BaAgCrTe3 in P21/m, no. 11, AFM stacking of FM (010) layers by MS1 (remark: doubtful: it includes the strain energy of another functional's geometry) → E − E(FM start) 12.27 meV per Cr atom